{"compound": "Cu2Mg11O13", "space_group": "C2/m", "method": "r2SCAN", "1D u_rms(Cu) at 0 K [Å]": 0.039, "1D u_rms(Mg) at 0 K [Å]": 0.047, "1D u_rms(O) at 0 K [Å]": 0.052}